Computed values

We ran r²SCAN on Ge6Mn6Sr (Cmmm) and found that its E_hull is 128 meV/atom, its crystal binding energy relative to isolated atoms is 3.59 eV per atom, its total density of states (TDOS) at EF is 0.52 per eV per atom, its unrenormalized Sommerfeld coefficient γ0 is 16.0 mJ/(mol K²) and its mass density is 6.43 g/cm^3.
We ran r²SCAN on CuNi2Sb (I4/mmm) and found that its E_hull is 67 meV/atom, its crystal binding energy relative to isolated atoms is 4.00 eV per atom, its total density of states (TDOS) at EF is 0.47 per eV per atom, its unrenormalized Sommerfeld coefficient γ0 is 4.40 mJ/(mol K²), its mass density is 9.67 g/cm^3 and its DFT+SOC formation energy is -0.056 eV per atom.
We ran r²SCAN on Ta3V8W (P3m1) and found that its E_hull is 7 meV/atom, its crystal binding energy relative to isolated atoms is 5.89 eV per atom, its total density of states (TDOS) at EF is 0.53 per eV per atom, its unrenormalized Sommerfeld coefficient γ0 is 15.0 mJ/(mol K²), its mass density is 10.68 g/cm^3 and its DFT+SOC formation energy is -0.125 eV per atom.
We ran r²SCAN on Al2CrCuIr2Ti2 (P-4m2) and found that its E_hull is 0.0 meV/atom, its crystal binding energy relative to isolated atoms is 5.52 eV per atom, its total density of states (TDOS) at EF is 0.24 per eV per atom, its unrenormalized Sommerfeld coefficient γ0 is 4.56 mJ/(mol K²), its mass density is 9.64 g/cm^3 and its DFT+SOC formation energy is -0.742 eV per atom.
When Pt2Y3Zn3 (P-62m) is calculated with r²SCAN, the E_hull is 96 meV/atom, the crystal binding energy relative to isolated atoms is 4.32 eV per atom, the total density of states (TDOS) at EF is 0.61 per eV per atom, the unrenormalized Sommerfeld coefficient γ0 is 11.44 mJ/(mol K²), the mass density is 8.43 g/cm^3 and the DFT+SOC formation energy is -0.787 eV per atom.
When AlCoSi (F-43m) is calculated with r²SCAN, the E_hull is 106 meV/atom, the crystal binding energy relative to isolated atoms is 4.65 eV per atom, the total density of states (TDOS) at EF is 0.62 per eV per atom, the unrenormalized Sommerfeld coefficient γ0 is 4.41 mJ/(mol K²) and the mass density is 4.67 g/cm^3.
When ZrAl5 (Cmmm) is calculated with r²SCAN, the E_hull is 87 meV/atom, the crystal binding energy relative to isolated atoms is 4.20 eV per atom, the total density of states (TDOS) at EF is 0.55 per eV per atom, the unrenormalized Sommerfeld coefficient γ0 is 7.74 mJ/(mol K²) and the mass density is 3.71 g/cm^3.
We ran r²SCAN on Ni7Zn6Ge2 (Fd-3m) and found that its E_hull is 22 meV/atom, its crystal binding energy relative to isolated atoms is 3.51 eV per atom, its total density of states (TDOS) at EF is 0.41 per eV per atom, its unrenormalized Sommerfeld coefficient γ0 is 14.5 mJ/(mol K²) and its mass density is 8.58 g/cm^3. As measured, Ni7Zn6Ge2 (Fd-3m) has a density of 8.35 g/cm³ (filled Ni2Ti type, X-ray density, X-ray diffraction).
We ran r²SCAN on Ti4NiGe3 (I4/mcm) and found that its E_hull is 103 meV/atom, its crystal binding energy relative to isolated atoms is 5.02 eV per atom, its total density of states (TDOS) at EF is 0.66 per eV per atom, its unrenormalized Sommerfeld coefficient γ0 is 12.40 mJ/(mol K²) and its mass density is 6.46 g/cm^3.
When hexagonal tantalum disilicide (TaSi2) is calculated with r²SCAN, the E_hull is 0.0 meV/atom, the crystal binding energy relative to isolated atoms is 6.22 eV per atom, the total density of states (TDOS) at EF is 0.31 per eV per atom, the unrenormalized Sommerfeld coefficient γ0 is 2.22 mJ/(mol K²), the mass density is 9.11 g/cm^3 and the DFT+SOC formation energy is -0.457 eV per atom. In the lab, it shows a Sommerfeld coefficient of 3.21 mJ/(mol K²) (low-temperature specific heat), a density of 9.1 g/cm³ (ceramic, 298 K) and a formation enthalpy of -119.3 kJ/mol (298 K).
When CrSe4Te2W2 (Pc) is calculated with r2SCAN+rVV10, the E_hull is 82 meV/atom, the crystal binding energy relative to isolated atoms is 4.49 eV per atom, the total density of states (TDOS) at EF is 0.06 per eV per atom, the unrenormalized Sommerfeld coefficient γ0 is 1.35 mJ/(mol K²), the mass density is 8.22 g/cm^3 and the DFT+SOC formation energy is -0.437 eV per atom.
When GeNi7P2Sb2 (I4/mmm) is calculated with r²SCAN, the E_hull is 87 meV/atom, the crystal binding energy relative to isolated atoms is 4.33 eV per atom, the total density of states (TDOS) at EF is 0.41 per eV per atom, the unrenormalized Sommerfeld coefficient γ0 is 11.5 mJ/(mol K²), the mass density is 7.56 g/cm^3 and the DFT+SOC formation energy is -0.302 eV per atom.
We ran r²SCAN on Er3Ru4Si12 (Cmce) and found that its E_hull is 0.0 meV/atom, its total density of states (TDOS) at EF is 0.19 per eV per atom, its unrenormalized Sommerfeld coefficient γ0 is 8.7 mJ/(mol K²) and its mass density is 6.89 g/cm^3.
When Sc2TaFe2 (Cmmm) is calculated with r²SCAN, the E_hull is 136 meV/atom, the crystal binding energy relative to isolated atoms is 5.03 eV per atom, the total density of states (TDOS) at EF is 0.62 per eV per atom, the unrenormalized Sommerfeld coefficient γ0 is 7.25 mJ/(mol K²), the mass density is 7.29 g/cm^3 and the DFT+SOC formation energy is 0.030 eV per atom.
When Mn2MoP4W (P-6m2) is calculated with r²SCAN, the E_hull is 1 meV/atom, the crystal binding energy relative to isolated atoms is 4.77 eV per atom, the total density of states (TDOS) at EF is 0.43 per eV per atom, the unrenormalized Sommerfeld coefficient γ0 is 8.16 mJ/(mol K²), the mass density is 7.64 g/cm^3 and the DFT+SOC formation energy is -0.564 eV per atom.
We ran r²SCAN on CuFe8 (I4/mmm) and found that its E_hull is 40 meV/atom, its crystal binding energy relative to isolated atoms is 4.54 eV per atom, its total density of states (TDOS) at EF is 0.77 per eV per atom, its unrenormalized Sommerfeld coefficient γ0 is 16.20 mJ/(mol K²) and its mass density is 8.00 g/cm^3.